First-principles data

TaO$_2$ (#61) by r2SCAN -> CIE L* 67, colour parameter a* 1, CIELAB yellow-blue coordinate b* 14, colour coordinate C* (CIELAB) 14
Y$_2$Cu$_3$ZnGa$_4$ (#115) by r2SCAN -> width of the hyperbolic region 0.00 eV, average interband contribution to Im(ε) in the 800–2500 nm range 27
BeZnSn$_2$As$_4$ (#82), V$_{As}$ center by DD-RSH-CAM -> (+1/0) level relative to the valence band maximum 0.31 eV, (+1/0) level's depth below the conduction band minimum 0.91 eV, (0/-1) level relative to the valence band maximum 0.60 eV, (0/-1) level's depth below the conduction band minimum 0.62 eV
CuAlSe$_2$ (#84) by rVV10 -> theoretical E$_{gap}$ 2.22 eV [observed: CuAlSe2 (chalcopyrite, I-42d): band gap 2.71 eV]